CuBiSrOSe$_2$ (#11) was studied in r2SCAN meta-GGA, where its number of 2p electrons per oxygen atom in filled states equals 5.1, its VBM-referenced center of mass of the occupied O 2p partial DOS equals -3.42 eV, its number of 4p electrons per selenium atom in filled states equals 4.9 and its VBM-referenced center of mass of the occupied Se 4p partial DOS equals -2.93 eV.
TaCu$_2$SmSr$_2$O$_8$ (#123) was studied in r2SCAN shifted to the HSE06 gap (remark: 4f levels left out), where its direct absorption onset at α = 1 μm⁻¹ equals 3.18 eV, its calculated energy difference ΔE (absorption onset minus band gap) equals 0.31 eV, its direct absorption onset at α = 10 μm⁻¹ equals 3.21 eV, its coefficient of direct absorption for 589 nm light equals 0.00 per μm and its limiting efficiency of a 0.5-micrometre-thick solar cell based on the direct absorption spectrum equals 2.6 %.
A Ni-for-Al substitution ($\mathrm{Ni_{Al}}$) in AlAuSe$_2$ (#72) (at the defect's most favorable μ limit) was studied in r2SCAN+rVV10 with HSE06 band edges, where its defect formation energy with E$_F$ halfway between the VBM and CBM equals 0.14 eV.
In substituting for Al in BaSrPdAl (R3m) (1 in 7) was studied in rev-vdW-DF2 (remark: doubtful: it includes the strain energy of another functional's geometry), where its substitution energy equals -0.03 eV.